When ordered Sn0.6Si0.3Ge0.1 (space group R3m, rhombohedral) (under 6 GPa) is calculated with GFN1-xTB (tight binding) (remark: without LO-TO splitting), the highest zone-center phonon is 417 cm-1.

When MnRuNiAl (space group F-43m) (+2.25% uniaxial strain along [001], other dimensions held) is calculated with HSE (remark: without LO-TO splitting), the highest zone-center phonon is 294 cm-1.

When IrLa2O6Sr (space group P21/c, monoclinic) is calculated with r²SCAN (remark: has imaginary modes; without LO-TO splitting), the highest zone-center phonon is 641 cm-1.

When ordered Sr0.75Ca0.25S (space group Cmmm, orthorhombic) is calculated with r2SCAN+rVV10 (remark: without LO-TO splitting), the highest zone-center phonon is 267 cm-1.

We ran HSE on SrPt2Cd3 (space group P6/mmm) (remark: without LO-TO splitting) and found that its highest zone-center phonon is 197 cm-1.

We ran GGA-PBEsol on BeLiSb (space group P63mc, hexagonal) (remark: without LO-TO splitting) and found that its highest zone-center phonon is 462 cm-1.

When MgCdSe2 (space group P-4m2) is calculated with GGA-PBEsol (remark: without LO-TO splitting), the highest zone-center phonon is 281 cm-1.

We ran r2SCAN+U on ferric titanate (Fe2TiO5) (space group P-1, triclinic) (remark: without LO-TO splitting) and found that its highest zone-center phonon is 784 cm-1.

When tristrontium tungstate (Sr3WO6) (space group R-3, rhombohedral) is calculated with r²SCAN (remark: without LO-TO splitting), the highest zone-center phonon is 785 cm-1.

When BiCd2InO6 (space group R3, rhombohedral) is calculated with r²SCAN (remark: without LO-TO splitting), the highest zone-center phonon is 622 cm-1.

When As2CSr (space group R-3m, rhombohedral) is calculated with PET-OMAD-S (machine-learned potential) (remark: without LO-TO splitting), the highest zone-center phonon is 1093 cm-1.

We ran PET-OMAD-S (machine-learned potential) on Hg4Mg2STe5 (space group P3m1, trigonal) (remark: without LO-TO splitting) and found that its highest zone-center phonon is 350 cm-1.

We ran HSE on GaRh7 (space group Fm-3m, cubic) (+1.6% axial strain in the [001] direction) (remark: without LO-TO splitting) and found that its highest zone-center phonon is 262 cm-1.

We ran GGA-PBEsol on LiSc2NbO6 (space group R3) (+4.5% biaxial strain in the (0001) plane) (remark: without LO-TO splitting) and found that its highest zone-center phonon is 683 cm-1.

We ran r²SCAN on LiVTe2 (space group P63/mmc) (+2% biaxial strain in the (0001) plane, other dimensions held) (remark: without LO-TO splitting) and found that its highest zone-center phonon is 312 cm-1.

We ran r²SCAN on Ca3P4Sr2 (space group P21/c, monoclinic) (remark: without LO-TO splitting) and found that its highest zone-center phonon is 384 cm-1.